Simulation summary

We ran r²SCAN on stannite Ag<sub>2</sub>ZnSnS<sub>4</sub> and found that its cell volume V (Z = 2) is 366.7 Å³.
We ran r²SCAN+rVV10 on AsTe<sub>2</sub> (space group C2) and found that its cell volume V is 386.4 Å³, its number of atoms in the cell is 12 and its volume per atom is 32.20 Å³.
We ran r²SCAN+U on SrMgFe(PO4)2 (space group P-1) and found that its cell volume V (Z = 2) is 309.1 Å³.
We ran PET-OMat-S (machine-learned potential) on SnGeTe<sub>2</sub> (space group Cm) and found that its cell volume V is 246.8 Å³ and its number of formula units Z is 2.
We ran MACE-MPA-0 (machine-learned potential) on ordered Zr<sub>0.5</sub>Hf<sub>0.5</sub>Zn<sub>2</sub> (space group F-43m) and found that its cell volume V (24 atoms) is 398.7 Å³ and its volume per atom is 16.61 Å³.
We ran HSE on ordered Al<sub>2</sub>BiSe<sub>0.5</sub>S<sub>0.5</sub> (space group I-4m2) and found that its cell volume V is 353.3 Å³, its number of atoms in the cell is 16 and its volume per atom is 22.08 Å³.
When RbNa<sub>4</sub>I<sub>5</sub> (space group C2/m) is calculated with r²SCAN, the cell volume V is 740.4 Å³, the number of formula units Z is 2 and the volume per atom is 37.02 Å³.
We ran r²SCAN on Ta<sub>5</sub>Ni<sub>2</sub>Ge<sub>3</sub> (space group C2/m) and found that its cell volume V is 600.8 Å³ and its number of atoms in the cell is 40.